{"compound": "BaThIr2Si6", "space_group": "P4mm", "method": "DFT (r2SCAN)", "volume of the unit cell [Å³]": 185.0, "number of atoms in the cell": 10}
{"compound": "Pt", "space_group": "Fm-3m", "method": "LAK", "volume of the unit cell [Å³]": 64.25, "number of atoms in the cell": 4}
{"compound": "monoclinic scandium oxyfluoride", "space_group": "P2_1/c", "method": "DFT (r2SCAN)", "volume of the unit cell (Z = 4) [Å³]": 137.2}
{"compound": "Hf5Ni2Ir", "space_group": "I4/mcm", "method": "DFT (r2SCAN)", "volume of the unit cell [Å³]": 578.9, "number of formula units Z": 4, "volume per atom [Å³]": 18.09}
{"compound": "Zr4PtCu", "space_group": "I422", "method": "DFT (r2SCAN)", "volume of the unit cell (12 atoms) [Å³]": 235.9, "volume per atom [Å³]": 19.66}
{"compound": "C14 Laves phase CrBe2", "method": "DFT (PBE)", "volume of the unit cell [Å³]": 108.5, "number of formula units Z": 4, "volume per atom [Å³]": 9.040}
{"compound": "BaSrGeS4", "space_group": "P2_1/m", "method": "DFT (r2SCAN)", "volume of the unit cell (Z = 2) [Å³]": 375.3}
{"compound": "Sn3BiTe4", "space_group": "R-3m", "method": "PET-OMAD-S (machine-learned potential)", "volume of the unit cell (hexagonal axes) [Å³]": 749.8, "number of atoms in the cell": 24, "volume per atom [Å³]": 31.24}
{"compound": "Ba2Mo3O10", "space_group": "C2/m", "method": "r2SCAN+U", "volume of the unit cell (60 atoms) [Å³]": 816.0}
{"compound": "Mn2Pt5Cd3", "space_group": "P4/mmm", "method": "DFT (r2SCAN)", "volume of the unit cell (Z = 1) [Å³]": 161.0, "volume per atom [Å³]": 16.10}
{"compound": "AcMgSnH", "space_group": "P4/nmm", "method": "DFT (r2SCAN)", "volume of the unit cell [Å³]": 184.1, "number of formula units Z": 2}
{"compound": "MgZnGeO4", "space_group": "Imma", "method": "vdW-DF-C09", "volume of the unit cell [Å³]": 290.9, "number of atoms in the cell": 28, "volume per atom [Å³]": 10.39}
{"compound": "CaCu4Si2", "space_group": "I4/mcm", "method": "DFT (r2SCAN)", "volume of the unit cell [Å³]": 408.5, "number of atoms in the cell": 28}
{"compound": "1T-titanium ditelluride", "space_group": "P-3m1", "method": "DFT (LDA)", "volume of the unit cell (Z = 1) [Å³]": 73.94, "volume per atom [Å³]": 24.65}
{"compound": "Ti7Si16TeO48", "space_group": "P2", "method": "r2SCANh", "volume of the unit cell (72 atoms) [Å³]": 845.3, "volume per atom [Å³]": 11.74}
{"compound": "Li5CuS3", "space_group": "Imm2", "method": "DFT (r2SCAN)", "volume of the unit cell [Å³]": 268.2, "number of formula units Z": 2}